DFT results

CoRuAg (I4mm, #107) was studied in PBEsol (remark: without LO-TO splitting), where its highest Γ-point phonon frequency equals 284 cm^-1.